Calculated properties

zinc chromium selenide ZnCr₄Se₈ in F4̄3m, #216; r2SCAN with spin–orbit coupling; magnetization due to electron spin 0.43 T
intermetallic LaNi₄Pt in Cmmm, #65; r2SCAN with spin–orbit coupling; magnetization due to electron spin 0.23 T
potassium manganese bromide K₂MnBr₅ in I4mm, #107; r2SCAN with spin–orbit coupling; magnetization due to electron spin 0.18 T
intermetallic VCr₄Mn₅ in P4/mmm, #123; r2SCAN with spin–orbit coupling; magnetization due to electron spin 0.26 T
intermetallic V₂MnRh₃ in Cmmm, #65; r2SCAN with spin–orbit coupling; magnetization due to electron spin 0.18 T
Rb2NaVF6 in R-3m; r2SCAN with spin–orbit coupling; magnetization due to electron spin 0.15 T
chromium niobium sulfide Cr₃NbS₈ in R3̄m, #166; r2SCAN with spin–orbit coupling; magnetization due to electron spin 0.37 T
TaMo2Fe9 in R-3m; r2SCAN with spin–orbit coupling; magnetization due to electron spin 1.59 T